Calculated properties

Q: What does r²SCAN+rVV10 give for W6Ti7O30 in P3?
A: The conventional cell volume (Z = 1) is 520.8 Å³.

Q: What does r²SCAN give for Zn5Ni6Sb2 in R-3m?
A: The conventional cell volume (hexagonal axes) is 580.7 Å³, the number of formula units Z is 3 and the volume per atom is 14.89 Å³.

Task: estimate the GGA-PBEsol result for Zn3HgS3Te in R3m.
Answer: conventional cell volume (hexagonal axes, 24 atoms) 542.0 Å³

Task: estimate the MACE-MPA-0 (machine-learned potential) result for PtCuAl2 in P2/m.
Answer: conventional cell volume (Z = 1) 57.13 Å³ and volume per atom 14.28 Å³

Task: estimate the DFT-LDA result for ZnCdO2 in P4/mmm.
Answer: conventional cell volume 44.93 Å³ and number of atoms in the cell 4

Task: estimate the PET-OMat-S (machine-learned potential) result for VB3 in R-3m.
Answer: conventional cell volume (hexagonal axes, Z = 6) 203.1 Å³

Q: What does r²SCAN give for In3IrB4O12 in P-1?
A: The conventional cell volume is 203.4 Å³ and the number of atoms in the cell is 20.

Task: estimate the r²SCAN result for Lu2O2Te in Pnma.
Answer: conventional cell volume (20 atoms) 371.2 Å³

Q: What does MACE-MPA-0 (machine-learned potential) give for NiPdCuFe in Pmm2?
A: The conventional cell volume (Z = 3) is 153.4 Å³.

Q: What does PET-OMAD-S (machine-learned potential) give for WGe5C6 in C222?
A: The conventional cell volume (Z = 2) is 294.2 Å³.

Q: What does PET-OMAD-S (machine-learned potential) give for CdMg2Te3 in Cmc21?
A: The conventional cell volume (Z = 4) is 807.3 Å³.

Task: estimate the SevenNet-l3i5 (machine-learned potential) result for Au5Ag3 in I4/mmm.
Answer: conventional cell volume (16 atoms) 289.0 Å³

Task: estimate the r²SCAN result for LuOF in R-3m.
Answer: conventional cell volume (hexagonal axes) 224.6 Å³ and number of formula units Z 6

Task: estimate the PET-OMAD-S (machine-learned potential) result for AlIn2NAs2 in Cm.
Answer: conventional cell volume (12 atoms) 256.2 Å³

Q: What does SevenNet-0 (machine-learned potential) give for SiO2 in C2?
A: The conventional cell volume is 420.0 Å³, the number of formula units Z is 8 and the volume per atom is 17.50 Å³.

Task: estimate the HSE result for tetragonal ZrSrO3 in I4/mcm.
Answer: conventional cell volume (Z = 4) 277.4 Å³

Q: What does GGA-PBEsol give for GaB3P2Sb2 in Amm2?
A: The conventional cell volume (Z = 2) is 263.5 Å³.

Q: What does GGA-PBEsol give for Hf3WC4 in C2/m?
A: The conventional cell volume is 186.2 Å³, the number of formula units Z is 2 and the volume per atom is 11.63 Å³.

Q: What does r²SCAN give for GaScO3 in Pnma?
A: The conventional cell volume is 200.2 Å³, the number of formula units Z is 4 and the volume per atom is 10.01 Å³.

Q: What does GGA-PBE give for t-ZrO2?
A: The conventional cell volume is 69.19 Å³ and the number of atoms in the cell is 6.

Q: What does r²SCAN give for Hg6ZrCa in Fm-3m?
A: The conventional cell volume (Z = 4) is 727.7 Å³ and the volume per atom is 22.74 Å³.

Task: estimate the r²SCAN result for antiperovskite AlSc3C in Pm-3m.
Answer: conventional cell volume (5 atoms) 91.27 Å³

Q: What does MACE-MPA-0 (machine-learned potential) give for ZrHf2SiO8 in P-4m2?
A: The conventional cell volume (12 atoms) is 131.8 Å³.

Task: estimate the HSE result for GaInAg4B2S8 in C2.
Answer: conventional cell volume (32 atoms) 625.3 Å³ and volume per atom 19.54 Å³